Formula  Space group  experiment  Method  Result
Ac8Ru4O19  P-4  -  hybrid DFT (HSE06)  calculated smallest valence-to-conduction band separation at the same k-point 2.00 eV
Ca2HfVO6  C2/m  -  r2SCAN+U  calculated smallest valence-to-conduction band separation at the same k-point 1.06 eV; calculated SOC-corrected band gap 1.03 eV
KMoO2(PO4)  Fddd  -  hybrid DFT (HSE06)  calculated smallest valence-to-conduction band separation at the same k-point 4.38 eV; calculated SOC-corrected band gap 4.38 eV
Cd2UOsO8  Cmmm  -  DFT (r2SCAN)  calculated smallest valence-to-conduction band separation at the same k-point 0.48 eV; calculated SOC-corrected band gap 0.35 eV
sodium europium molybdate  I-4  -  hybrid DFT (HSE06)  calculated smallest valence-to-conduction band separation at the same k-point 3.05 eV
antifluorite lithium selenide  -  -  BEEF-vdW  calculated smallest valence-to-conduction band separation at the same k-point 3.53 eV
C18H10F4  P-1  -  hybrid DFT (HSE06)  calculated smallest valence-to-conduction band separation at the same k-point 3.94 eV; calculated SOC-corrected band gap 3.35 eV
tetragonal spinel CuRh2O4  -  -  hybrid DFT (HSE06)  calculated smallest valence-to-conduction band separation at the same k-point 1.29 eV
Li4AlNbO6  C2  -  hybrid DFT (HSE06)  calculated smallest valence-to-conduction band separation at the same k-point 5.43 eV; calculated SOC-corrected band gap 5.35 eV
stannite Cu2CdSiTe4  I-42m  density = 5.8811 g/cm³ (tetragonal, calculated from X-ray cell)  HSE06+D3  calculated smallest valence-to-conduction band separation at the same k-point 1.48 eV; calculated SOC-corrected band gap 1.19 eV; density 6.03 g/cm3; energy above the convex hull of competing phases -12 meV atom⁻¹
Ca2Sn  Pnma  band gap = 0.9 eV (PbCl2 type), band gap = 0.9 eV (298 K, from conductivity slope or optical absorption edge, not stated which)  GW (G0W0 from r2SCAN)  calculated smallest valence-to-conduction band separation at the same k-point 0.59 eV; quasiparticle residue at the top of the valence band 0.73; renormalisation factor Z at the conduction-band minimum 0.74; calculated SOC-corrected band gap 0.57 eV; calculated min. direct gap (incl. SOC) 0.57 eV
BiScUO6  P-31c  -  hybrid DFT (HSE06)  calculated smallest valence-to-conduction band separation at the same k-point 3.06 eV; calculated SOC-corrected band gap 2.79 eV; calculated min. direct gap (incl. SOC) 2.79 eV